Calculations on Sc7HfZr4 [P2/m] with DFT (r2SCAN) yield a V/N of 23.5 Å³/atom.
With DFT (r2SCAN), we obtain for MoRh6Zn [P4/mmm] a V/N of 13.9 Å³/atom.